Computed values

Calculations on ZnMnIn₂O₆ (zinc manganese indium oxide) in R3, rhombohedral with HSE06 yield a computed band gap of 3.33 eV.

With HSE06, we obtain for BeGa₂Te₄ (beryllium gallium telluride) in I4̄, tetragonal (biaxially strained by +1% in the (001) plane) a computed band gap of 1.67 eV.

With r2SCAN, we obtain for AgAuCaGeTe4 in I-4 a computed band gap of 0.46 eV.

Calculations on RbNaMg₂As₂ (rubidium sodium magnesium arsenide) in P4mm, tetragonal (lattice parameters set to KNaMg₂As₂ values) with PBE0 yield a computed band gap of 2.26 eV.

Calculations on RbMnPdCl₆ (rubidium manganese palladium chloride) in Cm, monoclinic with r²SCAN+U+rVV10 yield a computed band gap of 0.28 eV.

Calculations on TaIrO₄ (tantalum iridium oxide) in Pmn2₁, orthorhombic with r2SCAN (remark: doubtful: the gap is so narrow that the bands may be crossed or inverted) yield a computed band gap of 0.06 eV.

With HSE06, we obtain for MnInZrTe₃ (manganese indium zirconium telluride) in Cmcm, orthorhombic a computed band gap of 0.00 eV.

With r²SCANh, we obtain for Li₃Ba₂NbN₄ (lithium barium niobium nitride) in C2/c, monoclinic a computed band gap of 3.45 eV.

With vdW-DF-cx, we obtain for 6R-TaS₂ in R3m, rhombohedral (biaxially strained by -4.5% in the (0001) plane) a computed band gap of 0.00 eV.

With HSE06, we obtain for NpO₂H₂Cl in P2₁/m, monoclinic a computed band gap of 3.65 eV.

With HSE06, we obtain for ScCaIO₆ in P3̄1c, trigonal a computed band gap of 4.76 eV.

With HSE06+D3(BJ), we obtain for LiRhF4 in Cmmm a computed band gap of 3.64 eV.

With HSE06, we obtain for Sr₂IrTaO₆ (strontium iridium tantalum oxide) in C2/m, monoclinic a computed band gap of 3.11 eV.

Calculations on Mo₃W₃Cs₂Te₃Se₃ in P6̄, hexagonal with r²SCAN+rVV10 yield a computed band gap of 0.24 eV.

With LDA+SOC, we obtain for Na₂ThP₂ (sodium thorium phosphide) in P3̄m1, trigonal (+4.5% [0001] uniaxial strain) a computed band gap of 1.24 eV.

Calculations on MgB₂SeS₃ in Cm, monoclinic with HSE06 yield a computed band gap of 2.81 eV.